Task: estimate the PBEsol result for TiNiAl2 (Cmcm, no. 63) (in the ScNiAl2 lattice).
Answer: electrical resistivity at 300 K 72.3 μΩ cm